Computed values

Task: estimate the r²SCAN result for B2 TiZn.
Answer: shear modulus 60 GPa and Young's modulus of elasticity 155 GPa

Q: What does r²SCAN give for Bi2CuSbO6 (No. 14)?
A: The shear modulus is 37.9 GPa, the Young's modulus of elasticity is 97.5 GPa, the Poisson's ratio (μ) is 0.28, the ρ is 8.50 g/cm³, the B is 58.7 GPa and the universal elastic anisotropy index is 2.3.

Q: What does r²SCAN give for NiRu4Ga5 (No. 123)?
A: The shear modulus is 93.6 GPa, the Young's modulus of elasticity is 245 GPa, the Poisson's ratio (μ) is 0.31, the ρ is 10.2 g/cm³, the B is 215 GPa and the universal elastic anisotropy index is 0.29.

Task: estimate the r²SCAN result for ScFeC (No. 131).
Answer: shear modulus 70 GPa and Young's modulus of elasticity 179 GPa

Q: What does r²SCAN give for Hf2CuZn6 (No. 164)?
A: The shear modulus is 30.8 GPa, the Young's modulus of elasticity is 84.9 GPa, the Poisson's ratio (μ) is 0.38, the ρ is 9.76 g/cm³, the B is 116 GPa and the universal elastic anisotropy index is 3.4.

Task: estimate the r²SCAN+rVV10 result for sulfur trioxide (No. 14).
Answer: shear modulus 11 GPa and Young's modulus of elasticity 28 GPa

Task: estimate the r²SCAN+rVV10 result for CdBiAs (P3m1).
Answer: shear modulus 21 GPa and Young's modulus of elasticity 55 GPa

Q: What does r²SCAN give for pyrochlore Er2V2O7?
A: The shear modulus is 101 GPa and the Young's modulus of elasticity is 262 GPa.

Task: estimate the r²SCAN result for Zr6ZnO (No. 2).
Answer: shear modulus 52.0 GPa, Young's modulus of elasticity 135 GPa, Poisson's ratio (μ) 0.30, ρ 6.67 g/cm³, B 111 GPa and universal elastic anisotropy index 0.88

Q: What does r²SCAN+rVV10 give for fibrous red phosphorus?
A: The shear modulus is 13.1 GPa, the Young's modulus of elasticity is 32.6 GPa, the Poisson's ratio (μ) is 0.24, the ρ is 2.32 g/cm³, the B is 13.5 GPa and the universal elastic anisotropy index is 8.2.
Measurements on P (phase not stated) find a density of 1.82 g/cm³ (300 K). Measurements on P (red) find a bulk modulus of 10.9 GPa (298 K). Measurements on P (white, I-43m) find a shear modulus of 1.77 GPa, a Young's modulus of 4.61 GPa and a Poisson's ratio of 0.335.

Q: What does r²SCAN give for Sr6FeN5 (No. 193)?
A: The shear modulus is 31.3 GPa, the Young's modulus of elasticity is 81.3 GPa, the Poisson's ratio (μ) is 0.30, the ρ is 4.38 g/cm³, the B is 67.8 GPa and the universal elastic anisotropy index is 0.35.

Q: What does r²SCAN give for Li3Fe2IrAs3 (No. 59)?
A: The shear modulus is 37 GPa and the Young's modulus of elasticity is 92 GPa.

Task: estimate the r²SCAN result for LaFeCoSi2 (No. 119).
Answer: shear modulus 77.6 GPa, Young's modulus of elasticity 181 GPa, Poisson's ratio (μ) 0.17, ρ 6.28 g/cm³, B 90.8 GPa and universal elastic anisotropy index 0.64

Q: What does r²SCAN+rVV10 give for TcGa2Sn (No. 64)?
A: The shear modulus is 29 GPa and the Young's modulus of elasticity is 78 GPa.

Q: What does r²SCAN give for HfVAl6 (No. 123)?
A: The shear modulus is 104 GPa, the Young's modulus of elasticity is 243 GPa, the Poisson's ratio (μ) is 0.17, the ρ is 5.16 g/cm³, the B is 121 GPa and the universal elastic anisotropy index is 0.30.

Task: estimate the r²SCAN result for Sr4AgAu3 (No. 25).
Answer: shear modulus 17.9 GPa, Young's modulus of elasticity 46.6 GPa, Poisson's ratio (μ) 0.30, ρ 7.27 g/cm³, B 39.1 GPa and universal elastic anisotropy index 0.21